Simulation summary

With r2SCAN+rVV10, we obtain for fcc Pt(111) deposited on cubic CdTe(111)B, fit 3 (remark: this method failed a lab check: work of separation) a W_sep of 1.74 J/m^2. Calculations on AgO2F (space group C222_1) with DFT-r2SCAN yield a spontaneous polarization Ps of 0.0 μC cm⁻². Calculations on U3Cu2Se7 (space group P6_3) with DFT-HSE06 yield a calculated minimum vertical gap between the valence and conduction bands of 1.03 eV. Calculations on In2GdO4 (space group P2_1/m) with DFT-r2SCAN yield a mean atomic volume of 14.9 A^3/atom.